DFT results

At the r2SCAN level, Re2RuB2 [P4/mbm] shows a cell volume (Z = 2) of 108.1 Å³.
According to PBEsol, TaTi3Co12 [Immm] has a volume of the unit cell (Z = 2) of 365.8 Å³.
According to r2SCAN, Ni2Pd4Pt3 [Cmmm] has a volume of the unit cell (36 atoms) of 510.5 Å³.
According to r2SCAN, Dy2AlGe2 [P4/mbm] has a unit cell volume (10 atoms) of 208.1 Å³.
At the PBE level, CdTe [I4/m] shows a cell volume of 689.8 Å³ and a number of atoms in the cell of 16.
According to LAK, full-Heusler Rh2MnSn has a cell volume (16 atoms) of 257.9 Å³.
At the PET-OMat-S (machine-learned potential) level, Rh2Al3In3 [Pmc2_1] shows a volume of the unit cell of 300.5 Å³ and a number of atoms in the cell of 16.
At the r2SCAN level, ZrRhPdGa [I-4m2] shows a volume of the unit cell of 126.9 Å³ and a number of formula units Z of 2.
According to r2SCAN, Mn2Pd2PtCu2 [C2/m] has a unit cell volume of 195.3 Å³ and a number of formula units Z of 2.
According to PBEsol, InS [Pnnm] (remark: doubtful: it relaxed to a cell whose proportions differ from the given one's by over 8%) has a unit cell volume of 183.9 Å³ and a number of atoms in the cell of 8.
At the HISS level, SrMg2Zn2 [I4/mmm] shows a conventional cell volume (Z = 2) of 248.2 Å³.
According to r2SCAN+rVV10, Cs3AuGe4 [Pmmn] has a unit cell volume of 568.2 Å³ and a number of formula units Z of 2.
According to r2SCAN, KPt2Si2 [P4/nmm] has a volume of the conventional unit cell of 183.8 Å³ and a number of atoms in the cell of 10.
According to SevenNet-0+D3(BJ) (machine-learned potential), kermesite (Sb2OS2) (remark: doubtful) has a unit cell volume of 425.7 Å³ and a number of atoms in the cell of 20.
According to r2SCAN, Mg2GeSiP4 [Pc] has a unit cell volume of 344.8 Å³, a number of atoms in the cell of 16 and a volume per atom of 21.55 Å³.
At the SevenNet-l3i5 (machine-learned potential) level, TiPdGe [P-62m] shows a volume of the unit cell (Z = 3) of 143.1 Å³.
At the r2SCAN level, V2TaNbO8 [C222] shows a unit-cell volume (24 atoms) of 292.3 Å³ and a volume per atom of 12.18 Å³.
According to PET-MAD-S 1.6 (machine-learned potential), RbLi2CuSe2 [I4mm] has a volume of the unit cell (Z = 2) of 297.5 Å³ and a volume per atom of 24.79 Å³.
According to PBEsol, Ta2S5 [Pmmn] has a unit cell volume of 373.2 Å³ and a number of atoms in the cell of 14.
At the optB88-vdW level, HfTiN [Cmmm] shows a volume of the unit cell of 166.2 Å³ and a number of atoms in the cell of 12.
At the rev-vdW-DF2 level, BSe [R3m] shows a cell volume V (hexagonal axes) of 195.7 Å³, a number of formula units Z of 6 and a volume per atom of 16.31 Å³.
According to r2SCAN+rVV10, K3TlBi2S6 [C2/m] has a unit cell volume (Z = 2) of 631.0 Å³.
According to PET-OMat-S+D3(BJ) (machine-learned potential), CuPt-ordered In2PAs [R3m] has a volume of the conventional unit cell (hexagonal axes) of 324.6 Å³ and a number of formula units Z of 3.
At the r2SCAN level, AgCu(SeO4)2 [P-1] shows a cell volume of 159.7 Å³ and a number of atoms in the cell of 12.
At the PET-OMat-S (machine-learned potential) level, Zr3Ir6Fe2Co [C2/m] shows a volume of the unit cell of 359.2 Å³, a number of atoms in the cell of 24 and a volume per atom of 14.97 Å³.
According to r2SCAN, Ca2Zn3Al [P63/mmc] has a unit cell volume (12 atoms) of 238.6 Å³ and a volume per atom of 19.88 Å³.
At the HSE06+D3 level, C4H10N4O2 [P2_1/c] shows a unit cell volume of 317.9 Å³ and a number of formula units Z of 2.
At the B3LYP level, lacunar spinel AlV4S8 [F-43m] shows a cell volume (52 atoms) of 1010 Å³ and a volume per atom of 19.42 Å³.
At the rev-vdW-DF2 level, SnGeO3 [R-3] shows a unit cell volume (hexagonal axes, Z = 6) of 453.1 Å³ and a volume per atom of 15.10 Å³.
At the HSE06 level, Li8Mn3Si4O15 [Cm] shows a conventional cell volume (120 atoms) of 1277 Å³ and a volume per atom of 10.64 Å³.
At the r2SCAN level, SrHfF6 [Cmme] shows a cell volume (Z = 4) of 436.2 Å³ and a volume per atom of 13.63 Å³.
According to PET-OMat-S+D3(BJ) (machine-learned potential), 1T-HfSe2 [P-3m1] has a volume of the conventional unit cell of 72.84 Å³, a number of formula units Z of 1 and a volume per atom of 24.28 Å³.